First-principles data

## B20 GeRu (P2$_1$3, cubic)
MACE-MPA-0 (machine-learned potential) results
volume of the conventional unit cell: 117.0 Å³
number of formula units Z: 4
volume per atom: 14.63 Å³

## stannic oxide (SnO$_2$) (Pbca, orthorhombic)
MACE-MPA-0 (machine-learned potential) results
cell volume: 313.9 Å³
number of atoms in the cell: 24

## TaRh (P4/nmm)
PBEsol results
volume of the conventional unit cell (Z = 2): 63.00 Å³

## O3-sodium ferrite
HSE06 results
remark: not the ground state
cell volume (hexagonal axes): 127.1 Å³
number of atoms in the cell: 12

## GaInS$_3$ (Cmc2$_1$, orthorhombic)
HSE06 results
cell volume V (20 atoms): 488.2 Å³

## cobaltous hydroxide (Co(OH)$_2$) (P2$_1$2$_1$2$_1$, orthorhombic)
r²SCAN results
unit-cell volume (Z = 4): 209.6 Å³
volume per atom: 10.48 Å³

## cubic CuS$_4$Ti$_2$
PET-OMat-S (machine-learned potential) results
unit cell volume: 1004 Å³
number of atoms in the cell: 56

## CdHg$_3$Se$_6$Zn$_2$ (P1, triclinic)
Stillinger-Weber (force field) results
volume of the unit cell: 313.8 Å³
number of formula units Z: 1